First-principles data

When TiCoNiZn in F-43m is calculated with PET-OMat-S (machine-learned potential), the volume of the conventional unit cell is 199.6 Å³ and the number of formula units Z is 4.
We ran DFT-r2SCAN on Ag2Cu3Al2 in C2/m and found that its cell volume V (14 atoms) is 195.4 Å³ and its volume per atom is 13.96 Å³.
We ran DFT-PBEsol on LaFeS3 in Pm-3m and found that its unit cell volume (5 atoms) is 91.45 Å³.
We ran r²SCAN+rVV10 on TaRh4 in I4/mmm and found that its unit cell volume is 143.6 Å³ and its number of formula units Z is 2.
When Hf6CoGa2 in P-62m is calculated with PET-OMat-S (machine-learned potential), the unit cell volume (Z = 1) is 173.5 Å³ and the volume per atom is 19.28 Å³.
We ran DFT-r2SCAN on Be2Zn2Te3Se in Pm and found that its volume of the conventional unit cell is 192.3 Å³, its number of atoms in the cell is 8 and its volume per atom is 24.04 Å³.
When ZrWCoSi2 in I-4m2 is calculated with DFT-r2SCAN, the unit cell volume is 152.3 Å³, the number of atoms in the cell is 10 and the volume per atom is 15.23 Å³.
We ran rev-vdW-DF2 on WMoS3Se in P3m1 and found that its cell volume V (12 atoms) is 225.8 Å³.